Calculated properties

In2SnO5 (space group Pnma) | r2SCAN | average vibrational frequency of the indium atoms 152 cm⁻¹ | average vibrational frequency of the tin atoms 222 cm⁻¹ | average vibrational frequency of the oxygen atoms 429 cm⁻¹